Computed values

## Ca2Bi2O7 (Imma)
r2SCAN with spin–orbit coupling results
remark: The undoped crystal's own electrons and holes change the coefficient by 10 μV/K or more up to 10¹⁹ per cm³ at 900 K, and the second set's often at heavier doping and lower temperature too. Those values, of which some even have their sign reversed, hang on the gap, and on giving electrons and holes the same relaxation time. r2SCAN usually makes a gap too narrow. HSE06 gives these bands a gap of 1.93 eV
intrinsic carrier concentration at 600 K: 6.2e+15 cm⁻³
intrinsic carrier concentration at 900 K: 3.3e+17 cm⁻³

## TlTbSe<sub>2</sub> (R-3m, rhombohedral)
HSE06 results
intrinsic carrier concentration at 900 K: 1.9e+15 cm⁻³

## 1T-HfSe<sub>2</sub> (P-3m1, trigonal)
r2SCAN with spin–orbit coupling results
remark: The undoped crystal's own electrons and holes change the coefficient by 10 μV/K or more up to 10¹⁸ per cm³ at 600 K and up to 10¹⁹ at 900 K, and the second set's often at heavier doping and lower temperature too. Those values hang on the gap, and on giving electrons and holes the same relaxation time. r2SCAN usually makes a gap too narrow. HSE06 gives these bands a gap of 0.96 eV
intrinsic carrier concentration at 600 K: 2.2e+17 cm⁻³
intrinsic carrier concentration at 900 K: 3.5e+18 cm⁻³

## Hf3Pt4Bi2Sb2 (I-42m)
HSE06 with spin–orbit coupling results
intrinsic carrier concentration at 600 K: 4e+16 cm⁻³
intrinsic carrier concentration at 900 K: 8.3e+17 cm⁻³